According to optB88-vdW, Sc4Au6CuAg [I4mm] (remark: doubtful: it includes the strain energy of another functional's geometry) has a formation energy referenced to the P4mm phases of Sc2Au3Ag and Sc2Au3Cu of 4.912 meV/atom.